Simulation summary

δ′-niobium nitride (at T = 600 K) was studied in DFT (r2SCAN) (remark: metallic, and in good metals electrons carry most of the heat; by r2SCAN, their part is 41 W/(m K) at 300 K; the lattice part leaves out scattering by electrons, so may be too high), where its phonon thermal conductivity in the a direction inside one 100 nm grain equals 36 W m⁻¹ K⁻¹, its b-axis κph within one 100 nm crystallite equals 36 W m⁻¹ K⁻¹ and its lattice contribution to the thermal conductivity along c within one grain of size 100 nm equals 24 W m⁻¹ K⁻¹.